Calculated properties

Task: estimate the DFT (PBE) result for Mo4PtNi3 intermetallic (space group P4/mmm, #123).
Answer: cell volume V (8 atoms) 110.1 Å³

Q: What does PET-OMat-S+D3(BJ) (machine-learned potential) give for Bi2Sb2S3Se3 (space group R3m, #160)?
A: The volume of the unit cell (hexagonal axes) is 782.9 Å³ and the number of formula units Z is 3.

Q: What does PET-OMAD-S+D3(BJ) (machine-learned potential) give for tungsten dioxide (space group P6_3/mmc, #194)?
A: The cell volume V (Z = 2) is 68.34 Å³.

Task: estimate the HSEsol result for the iridium nickel silicide Ir3NiSi2 (space group P-4m2, #115).
Answer: unit cell volume 82.71 Å³ and number of atoms in the cell 6

Q: What does DFT (PBEsol) give for the gallium aluminum arsenide GaAl4As5 (space group Cm, #8)?
A: The cell volume is 459.6 Å³ and the number of formula units Z is 2.

Task: estimate the r2SCAN meta-GGA result for Pd3H2 (space group P-3m1).
Answer: unit cell volume (Z = 1) 52.00 Å³

Task: estimate the PET-OMat-S (machine-learned potential) result for Nb3CN2 (space group Amm2).
Answer: conventional cell volume 143.2 Å³ and number of atoms in the cell 12

Task: estimate the r2SCAN+rVV10 result for Li3Fe5S8 (space group P1).
Answer: cell volume 309.0 Å³ and number of atoms in the cell 16

Q: What does r2SCAN meta-GGA give for CaNiF5 (space group C2/c)?
A: The cell volume V (28 atoms) is 390.9 Å³.

Task: estimate the r2SCAN meta-GGA result for Lu2SbO2 (space group I4/mmm, #139).
Answer: unit cell volume 184.2 Å³ and number of formula units Z 2

Q: What does r2SCAN meta-GGA give for Mn2Co3Si (space group P-3m1)?
A: The volume of the conventional unit cell (6 atoms) is 66.42 Å³.

Q: What does optPBE-vdW give for Au2ZnSiSe2S2 (space group C2, #5) (remark: doubtful: this method may have relaxed the cell to another structure than the given one)?
A: The unit cell volume is 379.9 Å³ and the number of formula units Z is 2.